Simulation summary

| Formula | Space group | Functional | Result |
|---|---|---|---|
| Rb2LiMnF6 | Fm-3m | PBEsol | cell volume (Z = 4) 544.0 Å³ |
| Rb3W2Co4As6 | I4/mmm | r²SCAN | cell volume 641.7 Å³; number of formula units Z 2; volume per atom 21.39 Å³ |
| half-Heusler LiCdP | F-43m | PBEsol | cell volume 220.8 Å³; number of formula units Z 4 |
| C4H3BrN2 | P21/c | HSE06+D3(BJ) | cell volume (Z = 4) 494.0 Å³; volume per atom 12.35 Å³ |
| BaMg2P2 | P-3m1 | PET-OMAD-S (machine-learned potential) | cell volume 122.8 Å³; number of formula units Z 1 |
| RbNaSr2Br6 | R3 | r2SCAN+rVV10 | cell volume (hexagonal axes, 30 atoms) 1097 Å³; volume per atom 36.58 Å³ |
| Hf5TiC4 | C2/m | r²SCAN | cell volume 287.4 Å³; number of formula units Z 2; volume per atom 14.37 Å³ |
| MoGa31Sn7Sb16AsTe8 | Cm | r2SCAN+rVV10 | cell volume 3692 Å³; number of formula units Z 2; volume per atom 28.84 Å³ |
| V3Co | Pm-3n | MEAM (force field) | cell volume 103.4 Å³; number of formula units Z 2 |
| BaAg2ZnSn | Imm2 | PET-OMat-S (machine-learned potential) | cell volume 256.5 Å³; number of formula units Z 2 |
| Nb4AlB | P4/mcc | MACE-MPA-0 (machine-learned potential) | cell volume (Z = 2) 190.4 Å³; volume per atom 15.87 Å³ |
| Mo2Ga2C | P63/mmc | r²SCAN | cell volume 144.5 Å³; number of atoms in the cell 10; volume per atom 14.45 Å³ |
| LiFe2NbO6 | R3 | r2SCAN+U | cell volume (hexagonal axes, 30 atoms) 316.5 Å³; volume per atom 10.55 Å³ |
| K2CuNbS4 | Fddd | BLYP | cell volume 1893 Å³; number of atoms in the cell 64 |
| ordered Mg0.5Zn0.5O | Pmn21 | PET-OMAD-S (machine-learned potential) | cell volume (8 atoms) 94.91 Å³; volume per atom 11.86 Å³ |
| ZrPt3S8 | P-3m1 | rVV10 | cell volume 241.0 Å³; number of formula units Z 1 |